First-principles data

compound, symmetry, functional, result
C6H14AgClN2O4, P21/m, HSE06, calculated energy gap 6.02 eV
Ag3VSSe3, R3m, HSE06, calculated energy gap 1.55 eV
BaCu2GeS3Se, P1, r²SCAN, minimum optical phonon frequency ω_min at the Γ point (imaginary modes negative) 35.02 1/cm
CaPa2S6, "P-31m, no. 162", r²SCAN+rVV10, CBM effective mass 10.00 m₀